1. glassy Si₇₉N₁₄H₇ (mass density 2.344 g cm⁻³): r2SCAN+rVV10 (remark: a learned potential made the glass) harmonic c_V at 100 K 0.280 J g⁻¹ K⁻¹, harmonic c_V at 150 K 0.449 J g⁻¹ K⁻¹, harmonic c_V at 200 K 0.580 J g⁻¹ K⁻¹, harmonic c_V at 250 K 0.676 J g⁻¹ K⁻¹, harmonic c_V at 300 K 0.746 J g⁻¹ K⁻¹, harmonic c_V at 400 K 0.837 J g⁻¹ K⁻¹
2. manganese ditelluride (#166): r2SCAN+rVV10 enthalpy of formation -0.40 eV per atom; vs experiment: MnTe2 (Pa-3): formation enthalpy -125.6 kJ/mol
3. Zn4In2O7 (P63/mmc): r2SCAN shifted to the HSE06 gap calculated absorption onset energy minus bandgap 0.06 eV, lowest photon energy with direct absorption coefficient α_dir ≥ 10 μm⁻¹ 3.54 eV, direct-transition absorption coefficient α(589 nm) 0.00 per μm, ideal PCE at 0.5 μm absorber thickness (direct transitions only) 15.5 %
4. hcp Tc (P63/mmc): DFT (PBE) rigidity modulus μ of the isotropic aggregate 135 GPa, Young's modulus (isotropic average) 352 GPa, ν (polycrystalline) 0.304, C11 486 GPa, C12 228 GPa, C13 179 GPa; vs experiment: shear modulus 122 GPa (hcp, polycrystal, 298 K), Young's modulus 322 GPa (hcp), Poisson's ratio 0.31 (hcp)
5. barium chromium fluoride BaCrF₄ (#140), (100) face, outermost layer 2 F, subsurface BaCr: r2SCAN+U directionally averaged tensile surface stress 0.1 N/m
6. Nb2PdC (R-3m): DFT (PBEsol) min. optical phonon freq. at Γ (imag. as negative) 84.06 cm⁻¹
7. gallium titanium iodide GaTiI₄ (#12): r2SCAN+U+rVV10 net spin moment 0.00 Bohr magnetons per atom
8. barium copper silicide BaCu₂Si (#194): PET-OMAD-S (machine-learned potential) min. optical phonon freq. at Γ (imag. as negative) 32.08 cm⁻¹
9. C₁₅H₁₀CsNO₄ (#4): r2SCAN+rVV10 m_h* (∥ b) 3.4 m₀, effective mass of holes at 7° to the a-axis 5.3 m₀, m* of holes at 7° from the normal to (001) 24 m₀
10. TaPt₂Ag intermetallic (#123): DFT (r2SCAN) V/N 16.3 A^3/atom
11. Cs3NpF6 (C2/m): DFT (r2SCAN) V/N 25.4 A^3/atom
12. YTi₂Nb intermetallic (#123): DFT (r2SCAN) 400–700 nm absorption cross section per volume of a sphere in water in the small-particle limit 13 μm²/μm³, 700–1350 nm absorption cross section per volume of a sphere in water in the small-particle limit 5.3 μm²/μm³